DFT results

According to DFT-r2SCAN, Li2CuCl4 [C2/m] has an effective mass mn* for electrons 7° away from [101] of 24 m₀ and a me*[010] of 25 m₀.
At the DSH level, SrPtF6 [Fm-3m] (+1.5% isotropic strain within the (001) plane) shows a calculated bandgap of 9.26 eV.
At the DFT-r2SCAN level, Ni3Rh2Ir2 [C2/m] shows a mean combined spin moment of each Rh atom and the polarization it induces of 0.32 μB.
According to DFT-r2SCAN, YPO4·2H2O [C2/c] has an electronic dielectric permittivity εel (r2SCAN meta-GGA) of 2.75.
At the DFT-r2SCAN level, Zn3Ga4 [R-3] shows an ε2 at 3 eV excluding the intraband (Drude) term of 4.5 and an ε2 at 5 eV excluding the intraband (Drude) term of 1.2.
According to DFT-HSE06, Ba2CaO2F2(101) [I4/mmm] (F termination above Ba, from the bulk band edges) has a conduction band minimum below the vacuum level of -0.08 eV.
At the r²SCAN+DMFT at 600 K with U = 6.1 eV and a fixed double counting level, BaSr2Fe4Ru2Ge6 [I4/mmm] (u: 6.1, double counting: fixed, bands: r2scan, kelvin: 600) shows a DMFT magnetic-ion character of the band-edge states (lesser of the two edge values, 0 if there is no gap or a broad band defines it) of 0.00 %.
According to DFT-r2SCAN, CuBSe2 [Pna2_1] has a largest linear electro-optic coefficient of 0.60 pm/V, a maximum electro-optic figure of merit n³r of 15.3 pm/V and a max. EO figure of merit n³r/εr (εr parallel to the field) of 1.55 pm/V.
According to DFT-r2SCAN, hexagonal Mn3Ge(10-10) [P6_3/mmc] (MnGe termination above 2 Mn) has an outward relaxation of surface Mn atoms relative to the slab center of 0.14 Å and an outward relaxation of surface Ge atoms relative to the slab center of 0.09 Å.
At the DFT-r2SCAN level, BaSi6 deposited on SiGe(001) shows a specific interface energy γi of 0.0438 J/m^2.
At the r²SCAN+U+rVV10 level, Cs4Bi2CuCl12 [C2/m] shows a formation energy per atom of -1.65 eV atom⁻¹.
According to r²SCAN+rVV10, Ca2Co [C2/m] has an EFG tensor eigenvalue Vzz for Co of -2.27 ×10²¹ V/m², a cobalt electric field gradient (EFG) asymmetry parameter of 0.31, a magnitude of the Co quadrupole coupling constant of 23.0 MHz and a highest pure quadrupole resonance frequency of cobalt of 4.88 MHz.